formula & space group & theory & result \\
\hline
Mg$_2$TeSe & P$\bar{4}$m2 & r²SCAN & unit cell volume 119.0 Å³; number of formula units Z 1 \\
Fe9Ge3O16 & Pm & r²SCAN+U & unit cell volume 300.2 Å³; number of formula units Z 1 \\
Ag2CuSbS4 & I-4 & PBEsol & unit cell volume (16 atoms) 347.0 Å³ \\
BaSr$_2$Ru$_3$O$_9$ & P4/mmm & PBE & unit cell volume 190.8 Å³; number of formula units Z 1 \\